Calculated properties

Calculations on Zr on Y's site in KNa2YSi6O15 (Imma) with HSE06 (remark: further charges may be stable) yield a (1+/0) defect level above the top of the valence band of 5.89 eV and a (1+/0) defect level below the bottom of the conduction band of 0.82 eV.

Calculations on the magnesium vacancy in MgSiP2 (Pna2_1, #33) with HSE06 (remark: further charges may be stable) yield a (2+/0) defect level above the top of the valence band of 0.58 eV, a (2+/0) defect level below the bottom of the conduction band of 1.97 eV, a (0/1-) defect level above the top of the valence band of 0.63 eV, a (0/1-) defect level below the bottom of the conduction band of 1.92 eV, a (1-/2-) defect level above the top of the valence band of 1.07 eV and a (1-/2-) defect level below the bottom of the conduction band of 1.48 eV.